{"compound": "AgAlGeSe4", "space_group": "I-4", "method": "MACE-MPA-0 (machine-learned potential)", "C44 [GPa]": 23.01, "isotropic Poisson ratio (VRH)": 0.284, "polycrystalline longitudinal sound velocity [km/s]": 3.288, "polycrystalline shear wave velocity [km/s]": 1.806, "Debye temperature ΘD from the average sound velocity [K]": 201.8}
{"compound": "TiSi (001)/Cu2CdSiS4 (010)", "method": "r2SCAN+rVV10", "shortest nearest-neighbor distance across the interface [Å]": 2.50, "interface dipole potential step ΔV [eV]": -0.647}
{"compound": "CsKSc8Ti2B16O4", "space_group": "P2/m", "method": "r2SCAN+rVV10", "density [g/cm³]": 4.14, "E_hull (compound itself excluded from the hull) [meV per atom]": 75, "cohesion energy [eV/atom]": 6.34, "electronic density of states at the Fermi level N(EF) [per eV per atom]": 0.18}
{"compound": "SiTeSe", "space_group": "P21/c", "method": "r2SCAN+rVV10", "computed electronic band gap [eV]": 1.9}
{"compound": "V10Fe", "space_group": "C2/m", "method": "r²SCAN", "magnetization M [μB per atom]": 0.1}
{"compound": "bcc niobium", "system": "non-spin-polarized", "method": "r²SCAN", "E_form [eV/atom]": 0.0}
{"compound": "La5PdGe2", "space_group": "Pbam", "method": "r²SCAN", "interband ε2 at 0.5 eV": 64, "interband ε2 at 0.75 eV": 43, "interband ε2 at 1 eV": 30, "interband ε2 at 1.25 eV": 27, "interband ε2 at 1.5 eV": 25, "interband ε2 at 2 eV": 17}
{"compound": "CaZr4O9", "space_group": "C2/m", "system": "free carriers (electrons)", "method": "HSE06 + SOC", "max. power factor/τ (T = 300 K) [×10¹⁰ W/(m K² s)]": 4.5, "max. power factor/τ (T = 600 K) [×10¹⁰ W/(m K² s)]": 9.1, "max. power factor/τ (T = 900 K) [×10¹⁰ W/(m K² s)]": 13}
{"compound": "Ni3Sb2Se2", "space_group": "C2/m", "system": "121Sb Mössbauer effect", "method": "r²SCAN", "site-averaged isomer shift δIS (rel. to InSb) [mm/s]": -2.62}
{"compound": "melt-quenched amorphous Si38B37H25 (2.259 g/cc)", "method": "r2SCAN+rVV10", "remark": "a learned potential made the glass", "amorphous limit of thermal conductivity (Cahill–Pohl) at 300 K [W/m·K]": 1.5, "glass-limit thermal conductivity from Cahill's formula for T ≫ ΘD [W/m·K]": 2.0, "P-wave velocity VP [km/s]": 8.25, "vT [km/s]": 4.60}
{"compound": "La2YAg2", "space_group": "P4/mbm", "method": "r²SCAN", "lightness (L*)": 81, "redness (a*)": -3, "CIE b*": 12, "C* value in CIELAB color space": 12}
{"compound": "Y8SiTe3S3", "space_group": "R-3m", "method": "HSE", "computed electronic band gap [eV]": 0.0}
{"compound": "cubic barium zirconate", "space_group": "Pm-3m", "system": "free holes", "method": "r2SCAN + SOC", "thermopower at 300 K for a doping level of 1e+18 cm⁻³ [μV K⁻¹]": 742, "thermopower at 300 K for a doping level of 1e+19 cm⁻³ [μV K⁻¹]": 544, "thermopower at 300 K for a doping level of 1e+20 cm⁻³ [μV K⁻¹]": 347, "thermopower at 300 K for a doping level of 1e+21 cm⁻³ [μV K⁻¹]": 161}
{"compound": "Pd3PtTe8", "space_group": "C2/m", "method": "r2SCAN+rVV10", "shortest Pt–Te bond length [Å]": 2.69, "shortest Pd–Te bond length [Å]": 2.70}
{"compound": "CaTi2F10", "space_group": "C2", "system": "(1 0 0)-oriented surface, 2 F termination above CaTi2F6", "method": "r²SCAN", "change in distance of the outermost F atoms from the slab midplane on relaxation [Å]": 0.02}
{"compound": "melt-quenched amorphous 23.4In2O3–18.4Ga2O3–31.2SnO2–27ZnO (mol%)", "method": "r2SCAN+rVV10", "remark": "a learned potential made the glass; this method failed its lab check; its conductivities tend to be low", "thermal conductivity at 300 K from Allen-Feldman theory [W/m·K]": 0.790, "thermal diffusivity D at T = 300 K [mm²/s]": 0.312}
{"compound": "SrCa3Zn2N2As2", "space_group": "Pm", "method": "PET-OMat-S (machine-learned potential)", "modulus of rigidity (Hill average) [GPa]": 33.91, "VRH-averaged elastic modulus E [GPa]": 84.72, "isotropic Poisson ratio (VRH)": 0.249, "polycrystalline longitudinal sound velocity [km/s]": 4.972, "polycrystalline shear wave velocity [km/s]": 2.874, "Debye temperature ΘD from the average sound velocity [K]": 344.9}
{"compound": "RbCaMn2I8", "space_group": "P-3", "method": "r2SCAN+U+rVV10", "E_form [eV/atom]": -1.1}
{"compound": "ScHfRh2", "space_group": "Fm-3m", "method": "GGA-PBEsol", "average volume per atom [A^3/atom]": 17}
{"compound": "Si2Se", "space_group": "Cmcm", "system": "fluorine at the selenium position (F_Se), in the growth environment that most promotes this defect", "method": "r2SCAN+rVV10 with HSE06 band edges", "formation energy (charge 0, Fermi level at VBM) [eV]": 1.66, "formation energy (charge -1, Fermi level at VBM) [eV]": 2.10}
{"compound": "K2BiTaO6", "space_group": "Fm-3m", "method": "G0W0 from r2SCAN, with spin-orbit coupling where it matters, at 300 K", "G0W0 electron density-of-states effective mass [m_0]": 0.57}
{"compound": "SnSi5C2Ge4", "space_group": "P3m1", "system": "neutral Ge vacancy (site 2 of 4), 36-atom cell", "method": "r²SCAN", "mean density of states in a window of roughly ±0.4 eV centred on EF [states/eV per atom]": 0.156}
{"compound": "OsSbSe", "space_group": "P21/c", "system": "antimony vacancy defect (Vac_Sb), in the growth environment that most promotes this defect", "method": "r2SCAN with HSE06 band edges", "defect formation enthalpy with the Fermi energy at midgap [eV]": 3.46}
{"compound": "NiPt2O6", "space_group": "P-31m", "system": "600 K", "method": "r2SCAN+U", "median group velocity of heat-carrying phonons along the direction of lowest thermal conductivity [km/s]": 1.5, "κ-weighted median phonon lifetime for transport along the least conductive direction [ps]": 9.5}
{"compound": "CH3N2ORb", "space_group": "Pbca", "method": "r2SCAN+rVV10", "average volume per atom [A^3/atom]": 11}
{"compound": "Rh2Pt", "space_group": "P-3m1", "system": "(0001)-oriented surface, film 6.6 angstroms in thickness", "method": "HSE", "mean density of states in a window of roughly ±0.2 eV centred on EF [states/eV per atom]": 1.524}
{"compound": "LiVO(PO4)·2H2O", "space_group": "Cmce", "method": "r2SCAN+U", "Curie-Weiss temperature θCW [K]": 1.0}
{"compound": "Cd4Al6O12Se", "space_group": "I-43m", "method": "r²SCAN", "conduction-band effective mass [m_0]": 0.39}
{"compound": "SrScAu2", "space_group": "P4/mmm", "method": "r²SCAN", "interband ε2 at 0.5 eV": 59, "interband ε2 at 0.75 eV": 46, "interband ε2 at 1 eV": 14, "interband ε2 at 1.25 eV": 8.4, "interband ε2 at 1.5 eV": 9.1, "interband ε2 at 2 eV": 8.0}
{"compound": "Hf2Ge (211)/BaNiO3 (11-20)", "method": "r2SCAN+rVV10", "shortest nearest-neighbor distance across the interface [Å]": 1.85, "interface dipole potential step ΔV [eV]": -0.06}
{"compound": "Sc6CoAl2", "space_group": "P-62m", "method": "r²SCAN", "n(Sc 3d) per atom summed over filled states": 1.8, "normalized first moment of the occupied Sc 3d projected density of states about EF [eV]": -1.24, "n(Co 3d) per atom summed over filled states": 7.9, "normalized first moment of the occupied Co 3d projected density of states about EF [eV]": -1.83, "n(Al 3p) per atom summed over filled states": 2.7, "normalized first moment of the occupied Al 3p projected density of states about EF [eV]": -1.76}
{"compound": "Na3NdSc2Te6", "space_group": "C2/m", "system": "hydrogen interstitial (H_i), in the growth environment that most promotes this defect", "method": "r2SCAN+rVV10 with HSE06 band edges", "remark": "further charges may be stable", "formation energy (charge +1, Fermi level at VBM) [eV]": 1.23, "formation energy (charge -1, Fermi level at VBM) [eV]": 2.48}